r2SCAN gives Hf<sub>3</sub>Si<sub>2</sub> (P4/mbm, tetragonal) an absorption cross section per unit volume of a small sphere in water from 400 to 700 nm of 14 μm²/μm³ and an absorption cross section per unit volume of a small sphere in water from 700 to 1350 nm of 6.1 μm²/μm³.

HSE12s+SOC predicts that Zr<sub>3</sub>SSe<sub>3</sub>Te<sub>2</sub> (P3m1, trigonal) has a calculated energy gap of 0.00 eV.

r2SCAN predicts that Zr<sub>4</sub>AlSnN<sub>2</sub> (P-6m2, hexagonal) has a bulk modulus K of 151 GPa.

HSE06 with spin–orbit coupling gives holes in TeS2O8 (C2/m) a Seebeck coefficient S at T = 900 K and doping concentration 1e+18 cm⁻³ of 811 μV K⁻¹, a Seebeck coefficient S at T = 900 K and doping concentration 1e+19 cm⁻³ of 612 μV K⁻¹, a Seebeck coefficient S at T = 900 K and doping concentration 1e+20 cm⁻³ of 414 μV K⁻¹ and a Seebeck coefficient S at T = 900 K and doping concentration 1e+21 cm⁻³ of 211 μV K⁻¹.

r2SCAN gives La<sub>8</sub>SeO<sub>3</sub> (Cm, monoclinic) a calculated density of 6.098 g/cm^3, a mean nearest-neighbour (NN) spacing of 2.595 Å, a lattice parameter a of 26.04 Å, a lattice parameter b of 3.824 Å, a lattice parameter c of 6.901 Å and an angle between the a and c axes of the conventional cell of 101.1 °.

r2SCAN predicts that B<sub>Si</sub>–B<sub>Si</sub> in 4H-SiC has a charge-state transition level (0/−1) referenced to the VBM of 0.58 eV and a charge-state transition level (−1/−2) referenced to the VBM of 0.82 eV.

PET-MAD-S 1.6 (machine-learned potential) predicts that MgCdZnTe<sub>2</sub>Se (C2, monoclinic) has a ΔE<sub>f</sub> of -0.82 eV atom⁻¹.

r2SCAN gives the (110) RhCoNiAl<sub>3</sub> surface (P4mm, tetragonal) (6.2 Å thick film) (remark: doubtful) a WF of 4.85 eV.

SevenNet-l3i5 (machine-learned potential) predicts that N substituting for C in MgTi2C (R3m) (1 in 7) has a substitutional energy of -1.54 eV.

r2SCAN with spin–orbit coupling gives holes in RbSrCl3 (Pnma) (remark: The holes are so heavy that they may hop rather than move in bands, which the calculation assumes) a Seebeck coefficient S at T = 300 K and doping concentration 1e+18 cm⁻³ of 734 μV K⁻¹, a Seebeck coefficient S at T = 300 K and doping concentration 1e+19 cm⁻³ of 536 μV K⁻¹, a Seebeck coefficient S at T = 300 K and doping concentration 1e+20 cm⁻³ of 342 μV K⁻¹ and a Seebeck coefficient S at T = 300 K and doping concentration 1e+21 cm⁻³ of 168 μV K⁻¹.

PBEsol gives CuNi<sub>2</sub>IO<sub>6</sub> (R3, rhombohedral) (remark: doubtful) a mean atomic volume of 10.4 Å³ per atom.

DD-r2SCANH with spin-orbit coupling predicts that BiSc3(BO3)4 (R3) has a calculated energy gap of 5.50 eV.